First-principles data

compound; space group; method; remark; formation energy [eV per atom]
La2CuGaSb; P4/mmm; HSE06; doubtful: it includes the strain energy of another functional's geometry; -0.54
Mg5 P2 Te2; R3̄m; r2SCAN+rVV10; -; -0.77
Ga1 Ru3; Pm3̄m; HSE06; doubtful: it includes the strain energy of another functional's geometry; 0.16
Hf4 Ni1; Ibam; r2SCAN; doubtful: it includes the strain energy of another functional's geometry; -0.14